| formula | space group | experiment | theory | result |
|---|---|---|---|---|
| ZnO | R3m, #160 | ZnO (hexagonal, P63mc): cohesive energy 3.7563 eV per atom (0 K); ZnO (phase not stated): density 5.68 g/cm³ (single crystal, hexagonal, class 6mm) | r2SCAN meta-GGA | E_hull 0.0 meV atom⁻¹; cohesive energy of the solid 3.79 eV/atom; density 5.73 g/cm³ |
| Ti3NbPd2 | P4/mmm, #123 | - | PET-OMat-S (machine-learned potential) | average volume per atom 16.4 Å3/atom |